According to SevenNet-l3i5 (machine-learned potential), Mn2GeSe4 in I-42m (remark: doubtful: it relaxed to a cell whose proportions differ from the given one's by over 8%) has a unit cell volume of 383.8 Å³, a number of atoms in the cell of 14 and a volume per atom of 27.41 Å³.